Task: estimate the r²SCAN+rVV10 result for the Mössbauer signal from 189Os nuclei in osmium heptafluoride (space group No. 2).
Answer: Os isomer shift relative to a ¹⁸⁹Ir source -1.45 mm/s